| Formula | Space group | System | Method | Remark | Result |
|---|---|---|---|---|---|
| Ba₂Zn₄AlSn₃ | C222 | Zn-site Ni (site 2 of 3), substituted fraction x = 1/12 | PBEsol | - | density of states within about 0.4 eV of the Fermi level 0.356 states/eV per atom |
| PbSn3Te4 | Cmmm | (201) surface, ending in PbSn3Te4 over PbSn3Te4 | r2SCAN+rVV10 | - | tensile surface stress averaged over directions -0.1 N/m |
| PbBi₂MgO₈ | P2 | - | r2SCAN | - | density 8.37 g/cm³; energy above competing phases 41 meV/atom; cohesive energy 3.91 eV/atom |
| LaVFe11 | Imm2 | - | r2SCAN | - | site moments (La) -0.36 μB; site moments (V) -1.97 μB |
| Cs₄Mg₃H₁₀ | Cmce | Cs-site Ba, 8f site at (0, 0.05, 0.36) | r2SCAN with HSE06 band edges | further charges may be stable | unpaired electrons (charge +1) 0.00; unpaired electrons (charge 0) 1 |
| W₂CoPt | I4/mmm | - | r2SCAN | - | largest spin moment within a sphere 1.26 μB |
| MgSiAsP | Cc | - | HSE06 + spin-orbit coupling | - | undoped Seebeck coefficient (900 K) -416 μV/K |
| Hf₂TiN | Cmmm | - | HSE06 | - | energy of formation -0.83 eV per atom |
| Fe₅GeSi₄ | P3̄m1 | - | r2SCAN | - | largest atomic moment 1.56 μB; magnetisation 0.00 T; size of the spin polarisation at Fermi level 0.00 %; lead of parallel spins over the best other order -68 meV per magnetic atom |
| BaAg₂CrS₄ | I4̄2m | - | r2SCAN + spin-orbit coupling | - | orbital moments (spins along c, Cr) -0.023 μB; orbital moments (spins along a, Cr) -0.019 μB |
| Ag₂AlGaSe₂Te₂ | C2 | - | PBEsol | - | energy of formation -0.36 eV per atom |
| post-aragonite SrCO₃ | - | electrons as charge carriers | r2SCAN + spin-orbit coupling | - | highest power factor over relaxation time (300 K) 37 ×10¹⁰ W/(m K² s); highest power factor over relaxation time (600 K) 60 ×10¹⁰ W/(m K² s); highest power factor over relaxation time (900 K) 70 ×10¹⁰ W/(m K² s) |
| Ga₂ScAl₃N₄P₂ | Cm | ε_biax = +2% in the (001) plane | CAM-B3LYP | - | theoretical band gap 3.80 eV |
| alpha-Al2O3 | R-3c | Ga on Al's site next to Zn on Al's site | r2SCAN | some electrons of Ga_Al–Zn_Al(-3) may be the host's own | transition level above valence band (-1/-3) 7.09 eV |
| ZnGa₂GeN₄ | Pm | - | r2SCAN | without LO-TO splitting | top optical phonon 784 cm⁻¹ |
| EuOsRhB2 | F222 | - | r2SCAN | - | site moments (Os) -0.06 μB; site moments (Rh) -0.03 μB |